| Crystal | Method | Log10 of the holes per cm³ | Log10 of the compensating charge per cm³ |
|---|---|---|---|
| GaSe containing 10^17.55 Mg atoms/cm³, grown at 800 °C and anion richness 1 (0 = anion-poor, 1 = anion-rich) | VASP (PBEsol with hybrid band edges) | 15.48 | 17.07 |